Simulation summary

- PbSi3C2Ge2 (P3m1): rev-vdW-DF2 unit-cell volume (16 atoms) 264.5 Å³, volume per atom 16.53 Å³
- Ba3La4O9 (R3): r²SCAN cell volume (hexagonal axes) 949.4 Å³, number of formula units Z 3
- YLuScAlO$_6$ (R3): GGA-PBEsol conventional cell volume (hexagonal axes) 356.4 Å³, number of atoms in the cell 30
- RuSn (Cmmm): PET-OMat-S (machine-learned potential) unit cell volume 239.7 Å³, number of atoms in the cell 12
- Ba$_3$CrNp$_2$O$_9$ (Cm): r2SCAN+U conventional cell volume (Z = 2) 459.6 Å³
- Pr2VCrO6 (P4/mmm): SevenNet-0 (machine-learned potential) unit-cell volume 122.0 Å³, number of atoms in the cell 10
- Sc2PtPdGa4 (Amm2): PET-OMAD-S (machine-learned potential) unit cell volume (Z = 2) 264.2 Å³
- Sr2SnS3F2 (Pnma): HSE06+D3 unit cell volume (32 atoms) 642.9 Å³
- PdAgAu$_4$ (P$\bar{1}$): r²SCAN unit cell volume 204.5 Å³, number of atoms in the cell 12
- SrLa$_3$ZnNiO$_8$ (Cm): r2SCAN+U conventional cell volume 373.8 Å³, number of atoms in the cell 28
- C14 TbMg$_2$: r²SCAN conventional cell volume (12 atoms) 311.8 Å³
- SrRuZnH6 (R3m): OFR2 volume of the unit cell (hexagonal axes, Z = 3) 285.0 Å³, volume per atom 10.56 Å³
- Ba3SiSe5 (I4/mcm): SCAN unit cell volume 1094 Å³, number of atoms in the cell 36, volume per atom 30.38 Å³
- Nb$_2$TiVS$_8$ (Cm): PET-OMat-S (machine-learned potential) cell volume (Z = 2) 532.8 Å³
- MgZn3O4 (Amm2): SCAN volume of the conventional unit cell 196.3 Å³, number of formula units Z 2
- In4Al2B2Sb3As5 (Amm2): r²SCAN unit cell volume (Z = 2) 801.8 Å³, volume per atom 25.05 Å³